First-principles data

According to r2SCAN+rVV10, CrB-type yttrium monosilicide [Cmcm] has a cell volume V (Z = 4) of 172.6 Å³.

According to r2SCAN+D3(BJ), Zr3Se5Te [R3] has a unit-cell volume (hexagonal axes) of 719.2 Å³ and a number of formula units Z of 3.